La3Pd2Sb4 (space group C2/m); r2SCAN+rVV10; energy above the hull (EAH): 99 meV per atom; E_coh: 4.75 eV atom⁻¹; DOS(E_F): 0.33 per eV per atom; unenhanced Sommerfeld coefficient γ: 6.93 mJ/(mol K²); ρ: 7.70 g/cc; DFT+SOC formation energy: -1.110 eV atom⁻¹